DFT results

Ga3Sn2 in R-3m was studied in r2SCAN, where its R at λ = 450 nm equals 91 %, its R at λ = 550 nm equals 91 %, its R at λ = 633 nm equals 89 % and its R at λ = 650 nm equals 89 %.
Within r2SCAN, Sc₄PS₂ in Cmcm, no. 63 is found to have a R at λ = 450 nm of 36 %, a R at λ = 550 nm of 41 %, a R at λ = 633 nm of 47 % and a R at λ = 650 nm of 47 %.
Er₂NiSn₆ in Cmmm, no. 65 was studied in r2SCAN, where its R at λ = 450 nm equals 54 %, its R at λ = 550 nm equals 57 %, its R at λ = 633 nm equals 61 % and its R at λ = 650 nm equals 62 %.
Within r2SCAN, TaVW₂ in Fm3̄m, no. 225 is found to have a R at λ = 450 nm of 56 %, a R at λ = 550 nm of 56 %, a R at λ = 633 nm of 56 % and a R at λ = 650 nm of 56 %.
Mg₄Rh₇P₆ in Im3̄m, no. 229 was studied in r2SCAN, where its R at λ = 450 nm equals 54 %, its R at λ = 550 nm equals 56 %, its R at λ = 633 nm equals 57 % and its R at λ = 650 nm equals 56 %.
Sc2GaGe in Amm2 was studied in r2SCAN, where its R at λ = 450 nm equals 43 %, its R at λ = 550 nm equals 47 %, its R at λ = 633 nm equals 41 % and its R at λ = 650 nm equals 41 %.
LiY2Ir in Fm-3m was studied in r2SCAN, where its R at λ = 450 nm equals 32 %, its R at λ = 550 nm equals 35 %, its R at λ = 633 nm equals 43 % and its R at λ = 650 nm equals 44 %.
Within r2SCAN, Rh₄Zn₃Si in R3̄m, no. 166 is found to have a R at λ = 450 nm of 50 %, a R at λ = 550 nm of 50 %, a R at λ = 633 nm of 50 % and a R at λ = 650 nm of 50 %.
Within r2SCAN, Zr₆P₂O in C2/m, no. 12 is found to have a R at λ = 450 nm of 52 %, a R at λ = 550 nm of 53 %, a R at λ = 633 nm of 53 % and a R at λ = 650 nm of 54 %.
Within r2SCAN, Zr2SbS in R3m is found to have a R at λ = 450 nm of 51 %, a R at λ = 550 nm of 55 %, a R at λ = 633 nm of 54 % and a R at λ = 650 nm of 54 %.
RbHgTe in Imm2, no. 44 was studied in r²SCAN+rVV10, where its R at λ = 450 nm equals 29 %, its R at λ = 550 nm equals 29 %, its R at λ = 633 nm equals 30 % and its R at λ = 650 nm equals 31 %.
Within r2SCAN, ordered Ta₂.₂Nb₀.₈B₄ in Immm, no. 71 is found to have a R at λ = 450 nm of 49 %, a R at λ = 550 nm of 49 %, a R at λ = 633 nm of 55 % and a R at λ = 650 nm of 56 %.
Sc8C3O in R-3m was studied in r2SCAN, where its R at λ = 450 nm equals 28 %, its R at λ = 550 nm equals 31 %, its R at λ = 633 nm equals 44 % and its R at λ = 650 nm equals 45 %.
Y₃BiS₂ in P3̄m1, no. 164 was studied in r2SCAN, where its R at λ = 450 nm equals 23 %, its R at λ = 550 nm equals 35 %, its R at λ = 633 nm equals 56 % and its R at λ = 650 nm equals 58 %.
Within r2SCAN, LaPt₂In₇ in I4/mmm, no. 139 is found to have a R at λ = 450 nm of 55 %, a R at λ = 550 nm of 59 %, a R at λ = 633 nm of 65 % and a R at λ = 650 nm of 66 %.
PtSc₆S₄ in Cmcm, no. 63 was studied in r2SCAN, where its R at λ = 450 nm equals 31 %, its R at λ = 550 nm equals 46 %, its R at λ = 633 nm equals 54 % and its R at λ = 650 nm equals 55 %.
NiPtP in Pmn2₁, no. 31 was studied in r2SCAN, where its R at λ = 450 nm equals 49 %, its R at λ = 550 nm equals 48 %, its R at λ = 633 nm equals 51 % and its R at λ = 650 nm equals 51 %.
Within r2SCAN, AgZn in Cmmm is found to have a R at λ = 450 nm of 65 %, a R at λ = 550 nm of 63 %, a R at λ = 633 nm of 74 % and a R at λ = 650 nm of 77 %.
Within r2SCAN, BaMgPt₂Zn in I4̄m2, no. 119 is found to have a R at λ = 450 nm of 47 %, a R at λ = 550 nm of 47 %, a R at λ = 633 nm of 48 % and a R at λ = 650 nm of 47 %.
Within r2SCAN, Th6Mn23-type Yb6Fe23 in Fm-3m is found to have a R at λ = 450 nm of 53 %, a R at λ = 550 nm of 52 %, a R at λ = 633 nm of 54 % and a R at λ = 650 nm of 54 %.
SrTiPt in P4/nmm, no. 129 was studied in r2SCAN, where its R at λ = 450 nm equals 42 %, its R at λ = 550 nm equals 43 %, its R at λ = 633 nm equals 46 % and its R at λ = 650 nm equals 46 %.
Co₂NiRh₅ in I4/mmm, no. 139 was studied in r2SCAN, where its R at λ = 450 nm equals 71 %, its R at λ = 550 nm equals 74 %, its R at λ = 633 nm equals 74 % and its R at λ = 650 nm equals 74 %.
Within r2SCAN, Ti₂Ni₄Ga₃ in C2/m, no. 12 is found to have a R at λ = 450 nm of 53 %, a R at λ = 550 nm of 50 %, a R at λ = 633 nm of 49 % and a R at λ = 650 nm of 48 %.
NiNb₃S₆ in P6₃22, no. 182 was studied in r2SCAN, where its R at λ = 450 nm equals 41 %, its R at λ = 550 nm equals 37 %, its R at λ = 633 nm equals 31 % and its R at λ = 650 nm equals 30 %.